{"compound": "Ag3(NO3)2(N3)", "space_group": "Cmc21", "system": "(110) surface, ending in O over O, N (out of AgNO), AgO (out of AgNO) and AgNO2, from the bulk band edges", "method": "DFT-r2SCAN", "surface ionization energy [eV]": 6.52}